1. hcp Ag: PET-MAD-S 1.6 (machine-learned potential) cell volume V 34.94 Å³, number of atoms in the cell 2
2. CoAg (R-3m): MACE-MPA-0 (machine-learned potential) conventional cell volume (hexagonal axes) 87.85 Å³, number of formula units Z 3, volume per atom 14.64 Å³
3. WMo2Pt (Amm2): PET-MAD-S 1.6 (machine-learned potential) volume of the conventional unit cell (Z = 4) 249.0 Å³
4. La16Ni7SnIr8O48 (#2): r2SCAN+U conventional cell volume 1003 Å³, number of formula units Z 1, volume per atom 12.54 Å³
5. Sr3Y2Pt4 (#12): DFT (r2SCAN) volume of the conventional unit cell (18 atoms) 495.7 Å³
6. cubic double perovskite Sr2CrNbO6: MACE-MPA-0 (machine-learned potential) (remark: not the ground state) unit cell volume (Z = 4) 516.4 Å³, volume per atom 12.91 Å³
7. monoclinic WP2: MACE-MPA-0 (machine-learned potential) unit cell volume 178.7 Å³, number of formula units Z 4, volume per atom 14.89 Å³
8. PbTiO2Te (#107): DFT-PBE unit cell volume 183.2 Å³, number of atoms in the cell 10
9. CaCO3 (#44): hybrid DFT (HSE06) cell volume (Z = 2) 120.6 Å³
10. LiLuO2 (#11): hybrid DFT (HSE06) cell volume V 102.2 Å³, number of atoms in the cell 8
11. SnBi2Sb2Te7 (#156): rev-vdW-DF2 cell volume V (Z = 1) 400.8 Å³
12. Ta3Mo5 (#229): hybrid DFT (HSE06) volume of the conventional unit cell 259.1 Å³, number of formula units Z 2
13. Hf2NbIn (#123): r2SCAN+rVV10 unit cell volume (Z = 1) 82.52 Å³
14. Sc3PbC (#221): DFT (r2SCAN) volume of the unit cell (Z = 1) 94.46 Å³, volume per atom 18.89 Å³
15. B2 ScAg (Pm-3m): LAK unit cell volume 42.22 Å³, number of formula units Z 1, volume per atom 21.11 Å³
16. NaKSeO4 (I-4): SevenNet-l3i5 (machine-learned potential) conventional cell volume 298.8 Å³, number of formula units Z 2, volume per atom 21.34 Å³
17. KAlTe2 (I-42d): r2SCAN+rVV10 cell volume V 562.7 Å³, number of formula units Z 4
18. ScInAlBP4 (#8): PET-OMat-S (machine-learned potential) unit cell volume 300.5 Å³, number of formula units Z 2
19. YInN2 (#166): DFT-PBE unit cell volume (hexagonal axes) 166.7 Å³, number of atoms in the cell 12
20. CaBe2Ge2 (#129): PET-OMAD-S (machine-learned potential) unit cell volume (Z = 2) 155.0 Å³, volume per atom 15.50 Å³
21. HfTiMnCo (P4mm): DFT (r2SCAN) conventional cell volume (4 atoms) 57.32 Å³
22. K2CaH3F (Immm): DFT (r2SCAN) cell volume V 270.7 Å³, number of formula units Z 2, volume per atom 19.33 Å³
23. TiAg2Au (#139): WC cell volume (8 atoms) 132.4 Å³, volume per atom 16.55 Å³
24. TiWRuAl (F-43m): DFT-PBE unit-cell volume (16 atoms) 244.1 Å³, volume per atom 15.25 Å³
25. La3As4 (#43): r2SCAN+rVV10 unit cell volume (Z = 8) 1511 Å³
26. Nb5S4 (I4/m): DFT (r2SCAN) volume of the conventional unit cell (Z = 2) 311.2 Å³
27. V3Ni10Cu5Pb2 (#115): DFT (r2SCAN) volume of the conventional unit cell 263.0 Å³, number of atoms in the cell 20
28. KSn2S4 (#8): DFT (r2SCAN) volume of the unit cell 832.1 Å³, number of formula units Z 4, volume per atom 29.72 Å³
29. ZrCd (#123): DFT (r2SCAN) unit cell volume 43.12 Å³, number of atoms in the cell 2, volume per atom 21.56 Å³
30. Ta4Nb4Re (#139): DFT (r2SCAN) unit cell volume 315.4 Å³, number of atoms in the cell 18, volume per atom 17.52 Å³
31. Bi2FeAlO6 (#146): DFT-PBEsol volume of the unit cell (hexagonal axes, 30 atoms) 351.8 Å³
32. PtF2 (Pa-3): DFT (r2SCAN) cell volume (12 atoms) 156.6 Å³